Computed values

At the a thermal average over PBEsol's bands (fitted to HSE06's, with spin-orbit coupling) level, tetragonal BeHgS2 in I-42d, tetragonal shows a hole conductivity effective mass (HSE06 bands) of 0.915 m_e. At the a thermal average over PBEsol's bands (fitted to HSE06's, with spin-orbit coupling) level, ZnBeSe2 in I-42d shows a hole conductivity effective mass (HSE06 bands) of 0.654 m_e.